First-principles data

When DyPd2Si2 [I4/mmm] is calculated with DFT-r2SCAN, the formation enthalpy is -0.98 eV per atom.
We ran DFT-r2SCAN on orthorhombic Sr2ZnZrS5 [Cmc2_1] (300 K) and found that its a-axis lattice thermal conductivity is 2.3 W/m-K, its κ_L along b is 0.86 W/m-K and its κ_L along c is 0.92 W/m-K.
When triclinic C12H10Cl2CuN2O5 [P-1] is calculated with r²SCAN+rVV10 shifted to the HSE06 gap, the n (λ = 589 nm, E at 36° to a) is 1.57, the n(589 nm) at 52° from c is 2.00 and the index of refraction at 589 nm along a principal axis tilted 18° from b is 2.08.
When CoMn2O4 [I41/amd] (at 600 K) is calculated with r²SCAN+U, the median mean free path of heat-carrying phonons is 48 nm, the median group velocity v_g of the heat carriers is 3.4 km/s and the median relaxation time τ of the heat carriers is 11 ps.
When tetragonal BeCdSn2As4 [I-4] is calculated with r²SCAN with spin–orbit coupling (remark: The undoped crystal's own electrons and holes change the coefficient by 10 μV/K or more up to 10¹⁸ per cm³ at 600 K and up to 10¹⁹ at 900 K, and the second set's often at heavier doping and lower temperature too. Those values, of which some even have their sign reversed, hang on the gap, and on giving electrons and holes the same relaxation time. r2SCAN usually makes a gap too narrow. HSE06 gives these bands a gap of 0.77 eV), the undoped conductivity σ along lattice vector a divided by scattering time τ at 300 K is 0.00024 ×10¹⁸ per Ω m s, the undoped conductivity σ along lattice vector a divided by scattering time τ at 600 K is 0.043 ×10¹⁸ per Ω m s, the undoped conductivity σ along lattice vector a divided by scattering time τ at 900 K is 0.35 ×10¹⁸ per Ω m s, the undoped electrical conductivity over relaxation time along the c axis at 300 K is 0.00015 ×10¹⁸ per Ω m s, the undoped electrical conductivity over relaxation time along the c axis at 600 K is 0.028 ×10¹⁸ per Ω m s and the undoped electrical conductivity over relaxation time along the c axis at 900 K is 0.22 ×10¹⁸ per Ω m s.
When Cr2AmF12 [P-1] is calculated with r²SCAN+U+rVV10, the m*_DOS,h is 5.3 m_e, the effective density of states in the valence band at 300 K is 3e+20 cm⁻³, the spacing between the uppermost valence band and the next one of like spin is 0.03 eV and the energy separation between the spin-up and spin-down valence-band maxima is 1.65 eV.
When rhombohedral CeMgPN [R-3m] is calculated with DFT-r2SCAN, the V_zz at the Ce nucleus is -0.89 ×10²¹ V/m², the asymmetry parameter of the electric field gradient at Ce is 0.00, the V_zz at the Mg nucleus is 1.05 ×10²¹ V/m², the asymmetry parameter of the electric field gradient at Mg is 0.00, the modulus of the magnesium nuclear quadrupole coupling e²Qq/h is 5.07 MHz and the highest Mg NQR frequency is 1.52 MHz.
When monoclinic Ca2Au2In3Ga [Cm] is calculated with DFT-r2SCAN, the average volume per atom is 22.6 Å^3/atom.
We ran DFT-HSE06 on rhombohedral CuScSeTe [R3m] and found that its calculated energy gap is 0.68 eV.
We ran DFT-r2SCAN on cubic Cs2KIrF6 [Fm-3m] and found that its average Bader volume of Cs is 34.0 Å3, its average Bader volume of K is 17.6 Å3, its average Bader volume of Ir is 13.6 Å3 and its average Bader volume of F is 14.9 Å3.
We ran r²SCAN, against HSE06's band edges on interstitial Co in CaF2 [Pnma] and found that its donor level below the CBM is 3.14 eV, its acceptor ionisation energy (E_A − E_V) is 8.34 eV and its deepest defect level measured from the nearest band edge is 4.68 eV.
We ran r²SCAN+rVV10 on rhombohedral RbK2Au3P2 [R-3m] and found that its energy above the convex hull is 0.0 meV atom⁻¹, its atomization energy per atom is 3.21 eV per atom, its ρ is 6.42 g/cm^3 and its formation energy with SOC is -0.554 eV per atom.